{"compound": "rhombohedral Mn2Sr3O6", "space_group": "#167", "system": "300 K", "method": "r2SCAN+U", "median mean free path of heat carriers [nm]": 32, "median v_g (heat carriers) [km/s]": 3.4, "median lifetime of heat-carrying phonons [ps]": 7.8}
{"compound": "orthorhombic MgBaS2", "space_group": "#59", "system": "300 K", "method": "r2SCAN+rVV10", "median mean free path of heat carriers [nm]": 24, "median v_g (heat carriers) [km/s]": 2.5, "median lifetime of heat-carrying phonons [ps]": 9.4}